First-principles data

* C36H30O6 (P-1, no. 2): r2SCAN+rVV10 unit cell volume (Z = 1) 698.4 Å³, volume per atom 9.700 Å³
* MnP-type vanadium monosulfide: GGA-PBEsol cell volume V (Z = 4) 103.9 Å³, volume per atom 12.99 Å³
* V6CrRu5 (Immm): r²SCAN unit-cell volume 318.5 Å³, number of atoms in the cell 24
* LaPtSn2Si (I4mm, no. 107): LDA+U cell volume V (Z = 2) 220.1 Å³
* ordered Zn0.25Cd0.75Se0.25Te0.75 (R3m, no. 160): r²SCAN volume of the conventional unit cell (hexagonal axes) 768.5 Å³, number of atoms in the cell 24, volume per atom 32.02 Å³
* CuSe3Br (Pmna, no. 53): r²SCAN conventional cell volume (20 atoms) 526.8 Å³
* ordered Cs0.5Rb0.5H (P4/mmm, no. 123): PET-OMat-S (machine-learned potential) unit-cell volume 105.4 Å³, number of atoms in the cell 4
* Ag2MoI4O14 (C2/c, no. 15): optB86b-vdW volume of the unit cell 1206 Å³, number of atoms in the cell 84
* W2Hf2C3 (C2/m, no. 12): PET-OMat-S (machine-learned potential) cell volume V (Z = 2) 179.7 Å³
* Ti4Mo4C3N (I4mm, no. 107): HISS cell volume V 287.8 Å³, number of atoms in the cell 24, volume per atom 11.99 Å³
* NaBeN (P213, no. 198): r²SCAN unit cell volume 114.8 Å³, number of formula units Z 4
* LaSc2BiO6 (Pmm2, no. 25): MACE-MPA-0 (machine-learned potential) unit cell volume 156.8 Å³, number of atoms in the cell 10